Simulation summary

r2SCAN gives MoFe$_{6}$Al (space group P4/mmm) a largest atomic moment of 2.74 μB, a magnetisation of 1.63 T, a size of the spin polarisation at Fermi level of 4 % and a lead of parallel spins over the best other order of 85 meV per magnetic atom.

r2SCAN predicts that Sr$_{3}$Os$_{2}$O$_{9}$ (space group R-3m) has a largest atomic moment of 0.64 μB, a magnetisation of 0.00 T, a size of the spin polarisation at Fermi level of 0.0 % and a lead of parallel spins over the best other order of -77 meV per magnetic atom.

r2SCAN+U predicts that NiVCl6 (space group No. 162) (remark: the magnetic order is undecided) has a largest atomic moment of 1.66 μB, a magnetisation of 0.17 T and a lead of parallel spins over the best other order of 0.0 meV per magnetic atom.

PBE predicts that silver oxide (space group R-3m) has a largest atomic moment of 0.30 μB, a magnetisation of 0.11 T, a size of the spin polarisation at Fermi level of 66 % and a lead of parallel spins over the best other order of 7 meV per magnetic atom.